First-principles data

With r2SCAN, we obtain for hexagonal FeNiSi (P6̄2m) a net magnetic moment of 0.00 μB/formula unit. Calculations on monoclinic CrMo₂S₄ (C2/m) with r²SCAN+rVV10 yield a net magnetic moment of 0.00 μB/formula unit. Calculations on tetragonal ZnAl₂SnAs₄ (I4̄) with r2SCAN yield a net magnetic moment of 0.00 μB/formula unit. With LDA, we obtain for tetragonal CuCoSe₂ (P4̄m2) (remark: not the ground state) a net magnetic moment of 2.14 μB/formula unit. Calculations on tetragonal Ba₄BiS₅ (I4/m) with r²SCAN+rVV10 yield a net magnetic moment of 0.2 μB/formula unit. With r²SCAN+rVV10, we obtain for monoclinic Ag₂SnF₈ (C2/m) a net magnetic moment of 0.00 μB/formula unit. Calculations on orthorhombic NdMg₂Ga₄ (Immm) with r2SCAN (remark: 4f moments left out) yield a net magnetic moment of 0.00 μB/formula unit. Calculations on TiMn3 (Cm) with r2SCAN yield a net magnetic moment of 0.00 μB/formula unit. Calculations on tetragonal Mo₂CrPdN (P4/mmm) with PBEsol yield a net magnetic moment of 0.38 μB/formula unit. With r2SCAN, we obtain for Hf3Pb2N2 (R-3m) a net magnetic moment of 0.00 μB/formula unit. Calculations on TiCl2 (Fm-3m) with PBE (remark: another spin order may be lower) yield a net magnetic moment of 2.00 μB/formula unit. With LAK, we obtain for chalcocyanite (CuSO₄) (remark: in its own antiferromagnetic order) a net magnetic moment of 0.00 μB/formula unit.